Computed values

Q: What does r2SCAN+rVV10 give for K3NdY2Se6 (C2/m)?
A: The nearest-neighbour Y–Se distance is 2.89 angstrom, the nearest-neighbour Nd–Se distance is 2.96 angstrom and the nearest-neighbour K–Se distance is 3.24 angstrom.

Task: estimate the r²SCAN result for Ca2Ga2Sn (Cmmm).
Answer: closest Ga–Ga contact distance 2.60 angstrom, nearest-neighbour Ga–Sn distance 3.04 angstrom and nearest-neighbour Ca–Ga distance 3.15 angstrom

Task: estimate the r2SCAN+U+rVV10 result for CsCaMnCl6 (C2).
Answer: nearest-neighbour Mn–Cl distance 2.31 angstrom, nearest-neighbour Ca–Cl distance 2.65 angstrom and nearest-neighbour Cs–Cl distance 3.42 angstrom

Q: What does r²SCAN give for HoCuW2O8 (P2/c)?
A: The nearest-neighbour W–O distance is 1.79 angstrom, the nearest-neighbour Cu–O distance is 2.02 angstrom and the nearest-neighbour Ho–O distance is 2.20 angstrom.

Task: estimate the r²SCAN result for Na3MnPu2S6 (C2/m).
Answer: nearest-neighbour Mn–S distance 2.67 angstrom, nearest-neighbour Pu–S distance 2.74 angstrom and nearest-neighbour Na–S distance 2.88 angstrom

Task: estimate the r²SCAN result for LaAuGa2 (Cmcm).
Answer: closest Ga–Ga contact distance 2.50 angstrom, nearest-neighbour Au–Ga distance 2.54 angstrom and nearest-neighbour La–Au distance 3.33 angstrom

Q: What does r2SCAN+rVV10 give for BaHgSiS4 (Ama2)?
A: The nearest-neighbour Si–S distance is 2.10 angstrom, the nearest-neighbour Hg–S distance is 2.43 angstrom and the nearest-neighbour Ba–S distance is 3.20 angstrom.

Task: estimate the r2SCAN+U+rVV10 result for Cr3SCl7 (P3m1).
Answer: nearest-neighbour Cr–S distance 2.34 angstrom and nearest-neighbour Cr–Cl distance 2.36 angstrom

Q: What does r²SCAN give for PtZnAl (Cmcm)?
A: The closest Zn–Zn contact distance is 2.54 angstrom, the nearest-neighbour Pt–Al distance is 2.61 angstrom and the nearest-neighbour Pt–Zn distance is 2.61 angstrom.

Task: estimate the r²SCAN result for ScZr2Zn2 (Cmcm).
Answer: nearest-neighbour Zr–Zn distance 2.80 angstrom and nearest-neighbour Sc–Zn distance 2.88 angstrom

Task: estimate the r²SCAN result for CuCrO4 (C2/c).
Answer: nearest-neighbour Cr–O distance 1.64 angstrom and nearest-neighbour Cu–O distance 1.88 angstrom

Task: estimate the r²SCAN result for ordered Y4Sn0.5Ge2.5 (I-4).
Answer: nearest-neighbour Y–Ge distance 2.89 angstrom and nearest-neighbour Y–Sn distance 3.01 angstrom